{"compound": "3R-molybdenum(IV) selenide", "space_group": "No. 160", "method": "DFT (LDA)", "unit cell volume (hexagonal axes, Z = 3) [Å³]": 176.7}
{"compound": "C6H6N2O2Te", "space_group": "P-1", "method": "r²SCAN+D3(BJ)", "unit cell volume [Å³]": 388.0, "number of formula units Z": 2}